Nb1 O6 Pb2 Zr1 (space group P4/mmm) / SevenNet-0 (machine-learned potential) / volume of the conventional unit cell 144.1 Å³ / number of formula units Z 1